Compound, Symmetry, Functional, Elastic constant C44 [GPa], Poisson's ratio (Hill average), Longitudinal speed of sound in a polycrystal [km/s], Transverse speed of sound in a polycrystal [km/s], Elastic Debye temperature [K]
tetragonal Pd2Ga intermetallic, I4/mcm, PET-MAD-S 1.6 (machine-learned potential), 31.07, 0.383, 4.192, 1.823, 248.8
MgY2SnO6, P-6m2, MACE-MPA-0 (machine-learned potential), 68.28, 0.329, 6.520, 3.289, 457.4